Calculated properties

Crystal  Symmetry  Method  Cell volume [Å³]  Number of formula units Z
Ca2ZnCdO4 (calcium zinc cadmium oxide)  P-42m  MACE-MPA-0 (machine-learned potential)  130.0  1